Computed values

Cr2RhIr [Cmmm] by r2SCAN => states at Fermi level with spin-orbit coupling 1.09 per eV per atom, cohesive energy with spin-orbit coupling 4.85 eV/atom
Y4Bi2N [I4/mmm] by r2SCAN+rVV10 => formation energy -1.15 eV/atom
BaLa2In2Se7 [Pbam], on the r2SCAN+rVV10 structure by DD-r2SCANH with spin-orbit coupling => calculated least direct gap 1.76 eV
tetragonal K2MgH4(001)/cubic Si(100) junction, lattice match 3 by r2SCAN+rVV10 => work of separation 0.708 J/m², shortest distance across 1.54 Å, interface dipole -2.12 eV